Sc$_{6}$Ni$_{2}$Si (Immm); DFT-r2SCAN; CIE 1976 lightness 77; CIE 1976 a* coordinate -1; CIELAB b* 3; CIELAB chroma C* 4
Ca$_{2}$Cu$_{2}$Ag (C2/c); DFT-r2SCAN; CIE 1976 lightness 86; CIE 1976 a* coordinate -3; CIELAB b* 11; CIELAB chroma C* 12
Cu$_{5}$ZnGa$_{2}$ (I4/mmm); DFT-r2SCAN; CIE 1976 lightness 88; CIE 1976 a* coordinate -4; CIELAB b* 9; CIELAB chroma C* 10
Na$_{3}$Tl$_{5}$ (I4/mmm); DFT-r2SCAN; CIE 1976 lightness 95; CIE 1976 a* coordinate -2; CIELAB b* 6; CIELAB chroma C* 7
TmPdZn (Pnma); DFT-r2SCAN; CIE 1976 lightness 80; CIE 1976 a* coordinate 2; CIELAB b* 6; CIELAB chroma C* 7
ordered Ba$_{0.25}$Sr$_{0.75}$Al$_{2}$ (R3m); DFT-r2SCAN; CIE 1976 lightness 81; CIE 1976 a* coordinate 4; CIELAB b* 1; CIELAB chroma C* 4
NbCo$_{7}$ (Fm$\bar{3}$m); DFT-r2SCAN; CIE 1976 lightness 82; CIE 1976 a* coordinate 6; CIELAB b* -3; CIELAB chroma C* 6
La$_{3}$Pd$_{2}$Si$_{2}$N$_{3}$ (I4/mmm); DFT-r2SCAN; CIE 1976 lightness 57; CIE 1976 a* coordinate -1; CIELAB b* -5; CIELAB chroma C* 5
Sc$_{4}$Bi$_{3}$Te (Cmmm); r2SCAN+rVV10; CIE 1976 lightness 71; CIE 1976 a* coordinate 0.00; CIELAB b* -1; CIELAB chroma C* 1
Heusler Ru$_{2}$TaGa; DFT-r2SCAN; CIE 1976 lightness 77; CIE 1976 a* coordinate -1; CIELAB b* 0.00; CIELAB chroma C* 1
Zr3IrAl3Si2 (P-62m); DFT-r2SCAN; CIE 1976 lightness 77; CIE 1976 a* coordinate 4; CIELAB b* 2; CIELAB chroma C* 4
Rh3AuB (R-3m); DFT-r2SCAN; CIE 1976 lightness 85; CIE 1976 a* coordinate -1; CIELAB b* 7; CIELAB chroma C* 7